DFT results

With r2SCAN, we obtain for tetragonal Ba5Au4In (space group #123) a plasma frequency of 3.84 eV, a rms Fermi velocity of 4.81 ×10⁵ m/s, a resistivity times mean free path of 17.8 ×10⁻¹⁶ Ω m², a lowest plasma frequency of 3.22 eV, a highest plasma frequency of 4.12 eV and a resistivity times mean free path along best axis of 15.1 ×10⁻¹⁶ Ω m².